{"compound": "ordered Al0.5In0.5N", "space_group": "Cm, no. 8", "method": "r2SCAN+rVV10", "remark": "doubtful: it includes the strain energy of another functional's geometry", "enthalpy of mixing ΔH_mix from the P63mc end members InN and AlN [meV per atom]": 85.02}